r2SCAN+D3(BJ) run on β-mercury sulfide finished: cell volume V = 206.2 Å³, number of atoms in the cell = 8
PET-OMat-S (machine-learned potential) run on TaNbAsSb in Pc finished: cell volume V = 157.6 Å³, number of formula units Z = 2
rSCAN run on Mg2Cd3S5 in I-4m2 finished: cell volume V = 483.2 Å³, number of formula units Z = 2, volume per atom = 24.16 Å³
MACE-MPA-0 (machine-learned potential) run on IrCo3Si4 in R3 finished: cell volume V (hexagonal axes) = 275.2 Å³, number of atoms in the cell = 24, volume per atom = 11.47 Å³
PBEsol run on ordered CuS0.5Se0.5 in R-3m finished: cell volume V (hexagonal axes) = 179.6 Å³, number of atoms in the cell = 12
PBEsol0 run on rock-salt zinc oxide in Fm-3m finished: cell volume V (Z = 4) = 76.18 Å³
r2SCAN+rVV10 run on CdPbAs8 in P-1 finished: cell volume V = 260.3 Å³, number of formula units Z = 1
r2SCAN run on Ba2Ag2Al3 in C2/m finished: cell volume V = 404.3 Å³, number of formula units Z = 2